- cubic ordered Na0.25Li0.75ZnF3 (space group Im-3, cubic): r²SCAN distance to the next valence band 0.00 eV
- orthorhombic CsCuZrSeS2 (space group Cmcm, orthorhombic): r²SCAN+rVV10 distance to the next valence band 0.31 eV
- tetragonal ordered Ba0.75Ca0.25S (space group P4/mmm, tetragonal): r²SCAN+rVV10 distance to the next valence band 0.00 eV
- monoclinic rubidium tetraperoxomolybdate(VI) (space group P2_1/c, monoclinic): r²SCAN distance to the next valence band 0.00 eV
- triclinic C13H11Br2NO3S2 (space group P-1, triclinic): r²SCAN+rVV10 distance to the next valence band 0.01 eV
- C9H13NO3 (space group P-1): r²SCAN+rVV10 distance to the next valence band 0.22 eV
- TlThTe2Br (space group P21/m): r²SCAN+rVV10 distance to the next valence band 0.09 eV
- monoclinic Cs2CaV2O7 (space group P2_1/c, monoclinic): r²SCAN distance to the next valence band 0.00 eV
- hexagonal ordered Ga0.5Al0.5Te (space group P-6m2, hexagonal): r²SCAN+rVV10 distance to the next valence band 0.95 eV
- tetragonal SrLaSe2F (space group P4/nmm, tetragonal): r²SCAN+rVV10 distance to the next valence band 0.00 eV
- monoclinic C9H13NO6 (space group P2_1, monoclinic): r²SCAN+rVV10 distance to the next valence band 0.00 eV
- trigonal ordered MgTe0.8Se0.2 (space group P3m1, trigonal): r²SCAN+rVV10 distance to the next valence band 0.00 eV
- cubic Rb6BaBr8 (space group Fm-3m, cubic): r²SCAN+rVV10 distance to the next valence band 0.00 eV
- orthorhombic BaAu2GeS4 (space group C222_1, orthorhombic): r²SCAN distance to the next valence band 0.55 eV
- monoclinic Ca5P8 (space group C2/m, monoclinic): r²SCAN distance to the next valence band 0.21 eV
- CaMg6ZnO8 (space group P4/mmm): r²SCAN distance to the next valence band 0.04 eV
- cubic K2YIO6 (space group Fm-3m, cubic): r²SCAN distance to the next valence band 0.00 eV
- orthorhombic K2SrF4 (space group Pbam, orthorhombic): r²SCAN distance to the next valence band 0.00 eV
- Na4ThSe4 (space group C2/m): r²SCAN+rVV10 distance to the next valence band 0.00 eV
- triclinic C8H13NO7 (space group P-1, triclinic): r²SCAN+rVV10 distance to the next valence band 0.20 eV
- trigonal zirconium phosphite (space group P-3, trigonal): r²SCAN+rVV10 distance to the next valence band 0.21 eV
- K2Pb(BO3)2 (space group R-3m): r²SCAN distance to the next valence band 0.16 eV
- orthorhombic FrHCl2 (space group Immm, orthorhombic): r²SCAN+rVV10 distance to the next valence band 0.06 eV
- orthorhombic Li2SbBS4 (space group Pmn2_1, orthorhombic): r²SCAN distance to the next valence band 0.00 eV
- tetragonal Mg2ZnMoN4 (space group I-42m, tetragonal): r²SCAN distance to the next valence band 0.15 eV
- α-samarium(III) molybdate: r²SCAN distance to the next valence band 0.00 eV
- trigonal Ba2Zn2O2TeSe (space group P3m1, trigonal): r²SCAN distance to the next valence band 0.00 eV
- triclinic SrMoO3(SeO3) (space group P-1, triclinic): r²SCAN distance to the next valence band 0.01 eV
- monoclinic BaCuBr5 (space group C2/c, monoclinic): r²SCAN+rVV10 distance to the next valence band 0.20 eV
- Sc2CHF (space group P3m1): r²SCAN distance to the next valence band 0.05 eV
- orthorhombic dirubidium sulfide (space group Pnma, orthorhombic): r²SCAN+rVV10 distance to the next valence band 0.02 eV
- monoclinic cadmium thiogermanate (space group Cc, monoclinic): r²SCAN distance to the next valence band 0.00 eV